Calculated properties

| crystal | space group | case | method | remark | result |
|---|---|---|---|---|---|
| SnAt2 | R-3m | - | rVV10 | - | hole mass (harmonic mean over directions) 0.334 m_e; shear modulus (Hill average) 7.51 GPa; Young's modulus (Hill average) 19.79 GPa; elastic constant C11 28.56 GPa; elastic constant C12 12.86 GPa |
| Cs₄FeO₃ | P1̄ | Al_Fe, substitution level 1/4 | HSE06 hybrid DFT | - | lattice constant a 7.086 Å; lattice constant b 7.211 Å; lattice constant c 10.21 Å; mean distance from the doped site to its 3 nearest neighbours 1.734 Å; change in volume per atom 2.396 % |
| CmI₃ | R3̄ | - | HSE06 hybrid DFT | - | theoretical least direct gap 4.05 eV; theoretical band gap with spin-orbit coupling 3.19 eV |
| L12 TiCo₃ | Pm3̄m | (110) biaxial strain, ε = -1.5% | LDA+SOC | - | theoretical band gap 0.0 eV |
| Nb₃Mn₂Ag | P4/mmm | - | HSE06 hybrid DFT | - | theoretical band gap 0.0 eV |
| MgNi₂In₂ | Pmmn | - | r2SCAN meta-GGA | - | electrons per atom (filled shells, Ni 3d) 9.0; band centre from the Fermi level (filled shells, Ni 3d) -1.64 eV; electrons per atom (filled shells, In 5s) 1.3; band centre from the Fermi level (filled shells, In 5s) -5.92 eV; electrons per atom (filled shells, In 5p) 2.5; band centre from the Fermi level (filled shells, In 5p) -3.09 eV |
| Ta6Nb | C2/m | (100) surface, 15.4 Å film | r2SCAN meta-GGA | - | density of states within about 0.2 eV of the Fermi level 1.227 states/eV per atom |
| Cu12Zn3Ge | P4/mmm | - | r2SCAN meta-GGA | - | plasma frequency 7.39 eV; rms Fermi velocity 9.35 ×10⁵ m/s; resistivity times mean free path 8.70 ×10⁻¹⁶ Ω m²; lowest plasma frequency 7.00 eV; highest plasma frequency 7.58 eV; resistivity times mean free path along best axis 8.31 ×10⁻¹⁶ Ω m² |
| Cs₃PmSb₂O₆ | P3̄m1 | - | r2SCAN meta-GGA | - | field gradient Vzz (Sb) -29.1 ×10²¹ V/m²; field gradient's asymmetry (Sb) 0.00; quadrupole coupling size (Sb) 383 MHz; highest NQR line (Sb) 115 MHz; field gradient Vzz (O) 8.04 ×10²¹ V/m²; field gradient's asymmetry (O) 0.02 |
| AgMnSbO₄F₂ | Immm | - | r²SCAN+U+rVV10 | - | density 4.57 g/cm³; energy above competing phases 226 meV/atom |
| Hf2Ta3Ru | P63/mmc | - | r2SCAN meta-GGA | - | states at the Fermi level 0.39 per eV per atom |
| SrMgPtGe₂ | I4̄m2 | - | r2SCAN meta-GGA | - | resistivity times mean free path, ρλ (along c) 23.87 10⁻¹⁶ Ω m² |
| Hf2WB6 | P6/mmm | - | r2SCAN meta-GGA | - | plasma frequency 6.28 eV; rms Fermi velocity 7.46 ×10⁵ m/s; resistivity times mean free path 9.77 ×10⁻¹⁶ Ω m²; lowest plasma frequency 6.16 eV; highest plasma frequency 6.34 eV; resistivity times mean free path along best axis 9.73 ×10⁻¹⁶ Ω m² |
| ordered ScZn₂Al₀.₅Ga₁.₅ | C222 | lattice parameters set to Y₂Zn₄AlGa₃ values | r2SCAN meta-GGA | - | mean distance to the nearest neighbour 2.573 Å; mean distance from the Sc site to its 16 nearest neighbours 3.246 Å |
| Cu₃Al | P6₃/mmc | - | r2SCAN meta-GGA | - | phonon energy below which half of the resistivity at 77 K lies 16 meV |
| In₃Ga₄Sb₇ | R3m | - | PET-OMat-S+D3(BJ) (machine-learned potential) | - | lowest optical phonon at the zone centre (negative if imaginary) 19.73 cm⁻¹; mean lattice thermal conductivity at 300 K 6.469 W/(m K); lattice thermal conductivity across the c axis at 300 K 6.640 W/(m K); lattice thermal conductivity along the c axis at 300 K 6.127 W/(m K); mean lattice thermal conductivity at 300 K with a single isotope of each element 6.517 W/(m K) |
| YCu₄In | F4̄3m | (110) slab, outermost layer half a plane of Cu, subsurface YCu₂In | r2SCAN meta-GGA | - | surface energy 1.6 J/m2 |
| zinc-blende Si₀.₅Ge₀.₅ | - | Oᵢ-V_Ge pair, chemically ordered alloy | HSE06 hybrid DFT | v_Ge–O_i can rearrange into a lower defect; v_Ge(0) can rearrange into a lower defect | binding energy (positive if they attract) (v_Ge(0) + O_i(0) → v_Ge–O_i(0)) 2.57 eV |
| Cu₃Ag₄ | I4/mmm | - | r2SCAN meta-GGA | - | absorption of a small sphere in water (400 to 700 nm) 34 μm²/μm³; absorption of a small sphere in water (700 to 1350 nm) 0.63 μm²/μm³ |
| B-tantalum pentoxide | - | B_Ta | r²SCAN with HSE06 band edges | - | transition level above valence band (+4/+3) 0.19 eV; transition level below conduction band (+4/+3) 4.50 eV; transition level above valence band (+3/+2) 1.12 eV; transition level below conduction band (+3/+2) 3.57 eV; transition level above valence band (+2/+1) 1.15 eV; transition level below conduction band (+2/+1) 3.54 eV |
| CuAg₂C₃N₃S₃ | Cm | +3.6% biaxial strain parallel to (001), zero out-of-plane strain | PET-OMAD-S (machine-learned potential) | - | energy relative to the unstrained cell 9.330 meV/atom; mean in-plane stress, positive in tension 1.907 GPa |
| MgRu₂P | Cmcm | - | r2SCAN meta-GGA | - | shear modulus 89.5 GPa; Young's modulus 226 GPa; Poisson ratio 0.27; density 7.48 g/cm³; hydrostatic bulk modulus 156 GPa; universal anisotropy index 0.40 |
| LaNiAgSi2 | P4/nmm | - | r2SCAN meta-GGA | - | energy of formation -0.6 eV/atom |
| Pt₃AuB | C2/m | - | r2SCAN meta-GGA | - | interband ε2 (3 eV) 11; interband ε2 (5 eV) 7.6 |
| BaMoS₃ | P2₁/m | - | r2SCAN meta-GGA | - | density 4.19 g/cm³; energy above competing phases 56 meV/atom; cohesive energy 4.81 eV/atom |
| thiospinel CoRh2S4 | Fd-3m | - | r²SCANh | - | net moment 0.0 μB/atom |
| Bi₂NiSiS₆ | P1̄ | - | r²SCAN+rVV10 | - | density 4.79 g/cm³; energy above competing phases 101 meV/atom; cohesive energy 3.79 eV/atom |
| MoAgNi2 | I-4m2 | - | r2SCAN meta-GGA | - | energy of formation 0.4 eV/atom |
| SrCa₂P₂ | P3̄m1 | (0001) slab, outermost layer Ca, subsurface P | r²SCAN+rVV10 | - | empty surface states below conduction bottom 0.31 eV; tensile surface stress averaged over directions 1.4 N/m |
| Co₂Cu₅ | Immm | - | MEAM (force field) | - | lowest optical phonon at the zone centre (negative if imaginary) 69.27 cm⁻¹ |
| ordered W₀.₅Mo₀.₅Se₀.₅S₁.₅ | P3m1 | - | r²SCAN+rVV10 | - | shear modulus 40.5 GPa; Young's modulus 98.2 GPa; Poisson ratio 0.21; density 6.73 g/cm³; hydrostatic bulk modulus 40.6 GPa; universal anisotropy index 5.4 |
| Ag₃(PO₄)₂ | P1̄ | - | HSE06 hybrid DFT | - | theoretical band gap 1.0 eV |